compound & space group & system & theory & substitution energy E_sub [eV] \\
\hline
rock-salt ScS & Fm-3m & Sn substituting for Sc, 1 in 16 & PET-OMat-S (machine-learned potential) & 4.10 \\